First-principles data

r2SCAN+rVV10 run on Sr2ScO3F (space group P4/nmm) finished: heat of formation = -3.62 eV atom⁻¹
r²SCAN run on LuScS₃ (space group #62) finished: heat of formation = -2.22 eV atom⁻¹
GGA-PBE run on Ta3IrB3 (space group Cmcm) finished: heat of formation = -0.74 eV atom⁻¹
r²SCAN run on LiLuZnF6 (space group P312) finished: heat of formation = -3.50 eV atom⁻¹